DFT results

## Zr4BeSiB6 in #25
phonons alone in r²SCAN, at 300 K results
mean free path of electrons at 300 K in r2SCAN: 27.6 nm

## SrNiPdBi2 in #11
phonons alone in r²SCAN, at 300 K results
mean free path of electrons at 300 K in r2SCAN: 6.8 nm